When NdNi₉Si₂ (I4₁/amd, No. 141) is calculated with r2SCAN, the volume per atom is 12.1 Å3/atom.
We ran HSE06 on Gd₂Y₂O₄TeF₂ (P2₁/c, No. 14) and found that its calculated E_g (direct) is 2.40 eV.
When AgAuGa (P-6m2) is calculated with r2SCAN, the interband ε_2 at 3 eV is 9.1 and the interband ε_2 at 5 eV is 4.0.
When aluminum on a lattice site complexed with aluminum on a lattice site (AlC–AlC) in diamond (carbon) is calculated with HSE06, the charge-state transition level (0/+) referenced to the VBM is 0.55 eV, the donor ionization energy (0/+) is 4.75 eV, the acceptor ionization energy (-/0) is 4.00 eV, the charge-state transition level (-/0) under the CBM is 1.31 eV, the charge-state transition level (2-/-) referenced to the VBM is 4.51 eV and the charge-state transition level (2-/-) under the CBM is 0.79 eV.
We ran r²SCAN+rVV10 on C12H8N2O6U (Cc) and found that its K/μ is 2.16, its longitudinal sound velocity v_L is 3.07 km s⁻¹, its v_t is 1.64 km s⁻¹, its average sound velocity is 1.84 km s⁻¹, its θ_Debye is 250 K and its κ_L,min is 0.74 W/m·K.
When magnesium tetrafluoroborate (Mg(BF₄)₂) (C2/m, No. 12) is calculated with r²SCAN+rVV10, the specific heat at constant volume at 298 K is 0.934 J g⁻¹ K⁻¹.
When Ag₄SF₄ (C2/m, No. 12) is calculated with r2SCAN, the interband ε_2 at 3 eV is 2.0 and the interband ε_2 at 5 eV is 2.1.
When NiGaSi₂O₆ (R3, No. 146) (R3 ordering, 50% unlike pairs) is calculated with HSE06, the net magnetization is 0.20 μ_B/atom.
When BaMgIrO₆ (P312, No. 149) is calculated with r2SCAN, the energy above the convex hull is 162 meV/atom, the cohesive energy (E_coh) is 4.73 eV atom⁻¹, the mass density is 5.55 g/cm³ and the ΔH_f (incl. SOC) is -1.638 eV atom⁻¹.
When SnSb₃(PO₄)₄ (Pm, No. 6) is calculated with r2SCAN (remark: has imaginary modes), the maximum imaginary frequency in the phonon spectrum (given as negative) is -37 cm^-1.
When C₁₈H₂₈Cl₂F₁₀P₂Pd (P1̄, No. 2) is calculated with r²SCAN+rVV10 shifted to the HSE06 gap, the static refractive index n(0) is 1.65, the ε_inf is 2.74, the 589 nm refractive index is 1.68, the long-wavelength birefringence is 0.079, the birefringence Δn at 589 nm is 0.091 and the Abbe value is 31.
We ran r²SCAN+rVV10 on SrZn₂Sb₂ (Amm2, No. 38) and found that its bare plasma frequency ω_pl is 0.99 eV, its √⟨v_F²⟩ is 3.44 ×10⁵ m/s, its bulk resistivity × electron mean free path is 204 ×10⁻¹⁶ Ω m², its smallest intraband plasma frequency is 0.40 eV, its Drude plasma energy (maximum over directions) is 1.27 eV and its resistivity × MFP along the best axis is 121 ×10⁻¹⁶ Ω m².
We ran r2SCAN on Nb2Ni9Cu (P4/mmm) and found that its net magnetization is 0.03 μ_B/atom.
When SnGe₃ (Cm, No. 8) is calculated with optB88-vdW, the density of states N(E) averaged over approximately E_F ± 0.4 eV is 0.068 states/eV per atom.
When the (011̄1) surface plane of potassium hexafluorotitanate(IV) (K₂TiF₆) (P3̄m1, No. 164) (2 F termination above F, from the bulk band edges) is calculated with r2SCAN, the conduction band minimum below the vacuum level is 3.95 eV.
We ran r²SCAN+rVV10 on Li₂In₂Te₃S (C2, No. 5) and found that its energy above the convex hull is 12 meV/atom, its cohesive energy (E_coh) is 3.22 eV atom⁻¹, its mass density is 4.59 g/cm³ and its ΔH_f (incl. SOC) is -0.825 eV atom⁻¹.
We ran r2SCAN on Ti2Ru2Si (P21/m) and found that its ΔE_f is -0.87 eV atom⁻¹.
We ran r²SCAN with HSE06 band edges on F on O's site in Sb2O3 (Pccn) (site 4c at 0.25 0.25 0.02, in the growth that favours it most) and found that its defect formation energy with E_F halfway between the VBM and CBM is -0.11 eV.
We ran r2SCAN on Li₃PaTi₄O₁₂ (Im3̄, No. 204) and found that its calculated E_g (direct) is 1.99 eV and its calculated fundamental gap including spin–orbit effects is 1.97 eV.
When M-antimony(III) oxyfluoride is calculated with HSE06, the ε_inf is 3.62, the index of refraction is 1.90, the Δn is 0.117, the R (below E_g) is 0.097 and the optical polarizability is 5.38 Å³ per formula unit.
We ran r²SCAN+U on Ca₂AgCoF₈ (Cmmm, No. 65) (remark: metallic, and in good metals electrons carry most of the heat) and found that its K/μ is 2.92, its longitudinal sound velocity v_L is 5.16 km s⁻¹, its v_t is 2.50 km s⁻¹, its average sound velocity is 2.81 km s⁻¹, its θ_Debye is 343 K and its κ_L,min is 0.95 W/m·K.
We ran r²SCAN+rVV10 on Cs₃Rb₂TlCl₆ (C2/m, No. 12) and found that its effective mass of electrons is 0.78 m₀.
When Nb₄Ru₅Al (P4/mmm, No. 123) is calculated with r2SCAN, the interband ε_2 at 3 eV is 29 and the interband ε_2 at 5 eV is 17.
We ran r2SCAN on Sc₉In₂Al (P4/mmm, No. 123) and found that its shear modulus G is 43.9 GPa, its Young's modulus is 108 GPa, its ν is 0.23, its mass density is 4.02 g/cm³, its bulk modulus under hydrostatic loading is 66.0 GPa and its universal anisotropy index A^U is 0.19.